compound & symmetry & method & result \\
\hline
Ag₂Br₆Ru & R-3 & r2SCAN+rVV10 & μ_0M_s 0.10 T; Fermi-level spin polarization -100 % \\
AuC₂SbSc₄ & P-6m2 & DFT-r2SCAN & μ_0M_s 0.058 T; Fermi-level spin polarization 17 % \\
F₆NpSr & Fm-3m & r2SCAN+U & μ_0M_s 0.18 T \\
Br₇NpTl₃ & Cm & r2SCAN+rVV10 & μ_0M_s 0.094 T \\
Co₄MnNi₈ & C2/m & DFT-r2SCAN & μ_0M_s 1.37 T; Fermi-level spin polarization -70 % \\
C₁₄H₁₂MnN₆O₆ & P2₁/c & r2SCAN+rVV10 & μ_0M_s 0.16 T \\
AgCl₆K₂Ni & I4/m & r2SCAN+U & μ_0M_s 0.048 T \\
CoF₉V₂ & C2 & r2SCAN+U & μ_0M_s 0.41 T; Fermi-level spin polarization 100 % \\